Crystal & Symmetry & Theory & Result \\
\hline
orthorhombic YAlO3 & - & optB86b-vdW & cell volume 205.2 Å³; number of formula units Z 4 \\
hexagonal Al1 Zn3 & P-6m2, hexagonal & SCAN & cell volume (4 atoms) 58.31 Å³; volume per atom 14.58 Å³ \\
monoclinic S2 Sn1 Te2 Zr1 & Pm, monoclinic & r²SCAN+D3(BJ) & cell volume (Z = 1) 168.4 Å³ \\
Ta3NbRu2 & Amm2 & vdW-DF3-opt2 & cell volume 196.7 Å³; number of atoms in the cell 12 \\